Computed values

Crystal & Space group & Case & observed & Theory & Remark & Result \\
\hline
ordered InP₀.₂₅As₀.₇₅ & P3m1 & - & - & PBEsol & - & lowest optical phonon at the zone centre (negative if imaginary) 35.17 cm⁻¹; mean lattice thermal conductivity at 300 K 20.46 W/(m K); lattice thermal conductivity across the c axis at 300 K 20.83 W/(m K); mean lattice thermal conductivity at 300 K with a single isotope of each element 20.49 W/(m K) \\
Ti3Ga on InAlAs2(001) & - & - & - & r²SCAN & - & interface energy -0.01 J/m² \\
InZnRhO₄ & Imma & - & - & PBEsol & - & hole mass (harmonic mean over directions) 1.958 m_e; shear modulus (Hill average) 53.02 GPa; Young's modulus (Hill average) 143.7 GPa; highest zone-centre vibration of the computed cell 608.5 cm⁻¹; Poisson's ratio (Hill average) 0.355; longitudinal speed of sound in a polycrystal 5.809 km/s \\
Cr₂As & Fm-3m & - & - & HSE06 & not the ground state; doubtful: it includes the strain energy of another functional's geometry & formation energy 0.2 eV per atom \\
Fe₆OF₁₁ & Cm & - & - & r²SCAN+U and HSE06 & - & elastic constant (C46) 11.9 GPa \\
AgC₆F₅ & Cmcm & C vacancy, growth environment most conducive to this defect, lattice site 4c (0, 0.4, 0.25) & - & r²SCAN+rVV10 with HSE06 band edges & further charges may be stable & formation energy with Fermi level in mid gap 2.45 eV \\
TiVGeC & P6₃mc & double counting: fixed, bands: pbesol, kelvin: 600 & - & PBEsol+DMFT at 600 K with a fixed double counting & - & magnetic ions' share of the states at the poorer edge of the gap by DMFT, taken as 0 if there is no gap or a wide band sets it 0.00 % \\
C₅H₅N₃OS & P2₁/c & - & - & r²SCAN+rVV10 shifted to the HSE06 gap & - & onset of direct absorption at 1 per μm 4.21 eV; computed onset above band gap 0.01 eV; onset of direct absorption at 10 per μm 4.73 eV; direct absorption at 589 nm 0.00 per μm; efficiency of an ideal solar cell 0.5 μm thick by direct absorption 0.0 % \\
stillwellite-type SrBPO₅ & - & electron transport & - & HSE06 with spin–orbit coupling & - & highest power factor over relaxation time (300 K) 2.9 ×10¹⁰ W/(m K² s); highest power factor over relaxation time (600 K) 8.0 ×10¹⁰ W/(m K² s); highest power factor over relaxation time (900 K) 14 ×10¹⁰ W/(m K² s) \\
Pn-3m Cu₂O(111)/I4₁/amd CaCrO₄(110) interface & - & - & - & r²SCAN+rVV10 & - & work of separation 1.24 J/m²; shortest distance across 1.82 Å; interface dipole -0.44 eV \\
rutile MgF2 & P42/mnm & - & formation enthalpy = -263.5 kcal/mol (single crystal, 298 K) & r²SCAN+rVV10 & - & formation energy -3.9 eV per atom \\
Sr₂HgBi₂ & Cmc2₁ & - & - & HSE06 & - & computed band gap with spin-orbit coupling 0.00 eV \\
FeNi3Pd4 & C2/m & - & - & r²SCAN with spin–orbit coupling & - & spin magnetisation 0.80 T \\
Rb₂AgAsS₄ & Fddd & - & - & r²SCAN+rVV10 & - & distance to the next valence band 0.00 eV \\
PbGe4Si3 & I-42m & temperature: 300 & - & Boltzmann equation in r²SCAN+rVV10 & - & mean lattice thermal conductivity in r2SCAN with dispersion forces at 300 K 22.3 W/(m K); lattice thermal conductivity in its worst direction at 300 K by the Boltzmann equation in r2SCAN 17.74 W/(m K); ratio of the best direction's lattice thermal conductivity to the worst's at 300 K by the Boltzmann equation in r2SCAN 1.38; mean width of the phonons, as a share of their frequency, at 300 K by the Boltzmann equation in r2SCAN 0.31 %; share of the lattice thermal conductivity that is tunnelling between modes at 300 K by the Boltzmann equation in r2SCAN 0.44 % \\
beta-Co2As2O7 & C2/m & at 10 GPa & - & SevenNet-0 (machine-learned potential) & - & lowest optical phonon at the zone centre (negative if imaginary) -113.7 cm⁻¹ \\
Cs₂Li₂PuO₆ & R-3m & - & - & r²SCAN & - & energy above hull 107 meV/atom; cohesive energy 4.31 eV/atom; density 5.39 g/cm³; formation energy with spin-orbit coupling -2.130 eV/atom \\
Y₃ScO₆ & R-3 & - & - & HSE06 & - & net magnetic moment 0.0 μB per atom \\
La(SO₄)Cl & P2₁/c & temp. 300 K & - & r²SCAN & - & median speed (heat carriers) 1.9 km/s \\
LuInW₂O₈ & P-3m1 & - & - & PBEsol & without LO-TO splitting & highest zone-center phonon frequency 986 cm⁻¹ \\
CsMgH₃ & R-3m & interstitial Li, in equilibrium with the host's decomposition products & - & r²SCAN with HSE06 band edges & further charges may be stable & formation energy with Fermi level at valence band top (charge +1) -1.71 eV \\
I4/mmm SnF4(001) on Pnma CsPbBr3(010) & - & - & - & r²SCAN+rVV10 with HSE06 band edges & - & valence offset (film less substrate) -5.53 eV; conduction offset (film less substrate) -1.65 eV \\
Sr₂Cu₃O₅ & Cmmm & As replacing Cu (site 1 of 2), 1/12 substitution & - & PBEsol & - & density of states within about 0.4 eV of the Fermi level 0.220 states/eV per atom \\
NbPO₅ & P4/nmm & +1.6% equibiaxial strain in (100), other strain components zero & - & HSE06 & - & lowest optical phonon at the zone centre (negative if imaginary) 87.18 cm⁻¹ \\
HfZr₂NiAu₂Al₃ & Amm2 & - & - & r²SCAN & - & elastic constant (C11) 204 GPa; elastic constant (C12) 123 GPa; elastic constant (C13) 123 GPa; elastic constant (C22) 228 GPa; elastic constant (C23) 97.6 GPa; elastic constant (C33) 224 GPa \\
K₃Zn₂IrO₆ & C2/m & - & - & r²SCAN & - & net magnetic moment 0.0 μB per atom \\
AgCdF3 & Pm-3m & - & - & r²SCAN & - & formation energy -1.8 eV per atom \\
Tl₂MoCl₆ & I4/mmm & - & - & r²SCAN+U+rVV10 & - & mean electron effective mass 1.60 electron masses \\
Pb2CoWO6 & C2/m & - & - & r²SCAN+U shifted to the HSE06 gap & - & refractive index at 589 nm (along b) 2.62; refractive index at 589 nm (nearly perpendicular to the ab plane) 2.63; refractive index at 589 nm (at 3° from a) 2.68 \\
Zr₂CuGe₄ & Cmcm & holes in the valence band & - & r²SCAN with spin–orbit coupling & The undoped crystal's own electrons and holes change the coefficient by 10 μV/K or more up to 10²¹ per cm³ at 300 K, up to 10²¹ at 600 K and up to 10²¹ at 900 K, and the second set's often at heavier doping and lower temperature too. Those values hang on the overlap, and on giving electrons and holes the same relaxation time & Seebeck coefficient at 300 K (doping 1e+18 per cm³) 6 μV/K; Seebeck coefficient at 300 K (doping 1e+19 per cm³) 6 μV/K; Seebeck coefficient at 300 K (doping 1e+21 per cm³) 0 μV/K \\
Mg2Hg8SeS9 & P1 & - & - & r²SCAN & - & electronic permittivity by r2SCAN 7.35 \\
ZrTaSnS₆ & P3m1 & pressure: 3 GPa & - & r²SCAN+D3(BJ) & - & lowest optical phonon at the zone centre (negative if imaginary) 33.04 cm⁻¹ \\